Simulation summary

crystal & symmetry & system & functional & result \\
\hline
rhombohedral RbBiS$_2$ & R$\bar{3}$m, rhombohedral & conduction electrons & HSE06+SOC & maximum S²σ/τ at 300 K 3.8 ×10¹⁰ W/(m K² s); maximum S²σ/τ at 600 K 10 ×10¹⁰ W/(m K² s); maximum S²σ/τ at 900 K 16 ×10¹⁰ W/(m K² s) \\
(110) orthorhombic BaAg$_2$SiSe$_2$Te$_2$ surface & Fmm2, orthorhombic & film thickness 7.3 Å & rMS-RPBEl & computed smallest direct gap 1.938 eV \\